With r2SCAN, we obtain for BaLaCuO₄ (I4mm) (at 300 K) a lattice thermal conductivity along the a axis within a single 100 nm grain of 2.6 W/mK, a b-axis lattice thermal conductivity of a single 100 nm grain of 2.6 W/mK and a κ_L ∥ c (within one 100 nm grain) of 1.7 W/mK.
With r2SCAN+rVV10, we obtain for RbVP2S7 (C2) (at 300 K) a lattice thermal conductivity along the a axis within a single 100 nm grain of 1.2 W/mK, a b-axis lattice thermal conductivity of a single 100 nm grain of 0.68 W/mK and a κ_L ∥ c (within one 100 nm grain) of 0.42 W/mK.
Calculations on InGa₄Sb₅ (R3m) (at 600 K) with r2SCAN+rVV10 yield a lattice thermal conductivity along the a axis within a single 100 nm grain of 4.2 W/mK, a b-axis lattice thermal conductivity of a single 100 nm grain of 4.2 W/mK and a κ_L ∥ c (within one 100 nm grain) of 2.2 W/mK.
With r2SCAN, we obtain for SrIn₂N₂ (P6₃/mmc) (at 300 K) a lattice thermal conductivity along the a axis within a single 100 nm grain of 10 W/mK, a b-axis lattice thermal conductivity of a single 100 nm grain of 10 W/mK and a κ_L ∥ c (within one 100 nm grain) of 5.5 W/mK.